Calculated properties

* Y₅SiS₄ in I4/m: r2SCAN meta-GGA spectral position of the reflectivity minimum 660 nm, dip reflectivity R_dip 15 %
* P63mc KSnAs(10-10) on I4/mmm Ca4As2O(101): r2SCAN+rVV10 work of interfacial separation 0.87 J m-2, minimum distance across the interface d_min 2.68 Å, interface dipole 0.49 eV
* MgPa₂O₆ in P3̄1m: HSE06 hybrid DFT volume 14.3 Å³ per atom
* Zr₅Si₃ contact on Si(111): r2SCAN meta-GGA specific interface energy γ_i 0.986 J m-2
* BaCu₄As₂ in Cmmm: MACE-MPA-0 (machine-learned potential) softest optical mode frequency at q = 0 (negative if unstable) 36.58 1/cm
* La₂InSi₂ in C2/m: PET-OMAD-S (machine-learned potential) (remark: without LO-TO splitting) top zone-centre optical mode 411 1/cm
* KAg₂SbCl₆ in R3̄: r2SCAN meta-GGA softest optical mode frequency at q = 0 (negative if unstable) 33.28 1/cm, direction-averaged optical dielectric constant 3.170, direction-averaged n(0) 1.780, birefringence n_∥ − n_⊥ relative to the optic axis -0.269
* NiRhPd in Pmm2: r2SCAN meta-GGA bare plasma frequency ω_pl 4.99 eV, √⟨v_F²⟩ 3.32 ×10⁵ m/s, bulk resistivity × electron mean free path 7.62 ×10⁻¹⁶ Ω m², ħω_p,min 4.42 eV, maximum Drude plasma frequency 5.64 eV, best-axis ρλ 5.67 ×10⁻¹⁶ Ω m²
* Ca₂VAsO₇ in Cm, uniaxial strain ε = +0.5% along [100]: DFT (PBEsol) softest optical mode frequency at q = 0 (negative if unstable) 107.0 1/cm, direction-averaged optical dielectric constant 3.402, direction-averaged n(0) 1.845
* Ho4Ni10Ga21 in C2/m: r2SCAN meta-GGA product of resistivity and electron mean free path along the least favourable axis 70.1 ×10⁻¹⁶ Ω m²
* Sr₃Ag₃Ga₈ in Immm: r2SCAN meta-GGA (remark: metallic, and in good metals electrons carry most of the heat) K/μ 1.69, longitudinal wave velocity 4.08 km/s, speed of sound (transverse waves) 2.34 km/s, average sound velocity 2.60 km/s, θ_D 281 K, minimum lattice thermal conductivity 0.64 W/m-K
* TlSr₂TaO₆ in P2₁/c: r2SCAN meta-GGA valence-band separation E_v1 − E_v2 0.00 eV
* GeNb(PO₄)₃ in R3c: r2SCAN meta-GGA Ge-site V_zz -0.147 ×10²¹ V/m², quadrupole asymmetry parameter for germanium 0.00, magnitude of e²qQ/h at the Ge site 0.697 MHz, Ge NQR frequency ν_NQR (highest line) 0.116 MHz, Nb-site V_zz 4.62 ×10²¹ V/m², quadrupole asymmetry parameter for niobium 0.00
* TaRuB in Pmma: r2SCAN meta-GGA bare plasma frequency ω_pl 3.60 eV, √⟨v_F²⟩ 3.33 ×10⁵ m/s, bulk resistivity × electron mean free path 13.9 ×10⁻¹⁶ Ω m², ħω_p,min 1.52 eV, maximum Drude plasma frequency 5.42 eV, best-axis ρλ 6.42 ×10⁻¹⁶ Ω m²
* BaAg₂O₄ in I4₁/a: r2SCAN with spin–orbit coupling (remark: The undoped crystal's own electrons and holes change the coefficient by 10 μV/K or more up to 10¹⁹ per cm³ at 900 K, and the second set's often at heavier doping and lower temperature too. Those values hang on the gap, and on giving electrons and holes the same relaxation time. r2SCAN usually makes a gap too narrow; The holes are so heavy that they may hop rather than move in bands, which the calculation assumes) σ/τ (undoped, 600 K) 5e-05 ×10¹⁸ per Ω m s, σ/τ (undoped, 900 K) 0.0047 ×10¹⁸ per Ω m s
* PbIn₂ThTe₄ in P2/m: r2SCAN with spin–orbit coupling valence-band spin-splitting energy 0.00 meV, valence-band spin-splitting coefficient α 0.00 eV Å, conduction-band spin splitting 0.00 meV, spin-splitting coefficient α_CB 0.00 eV Å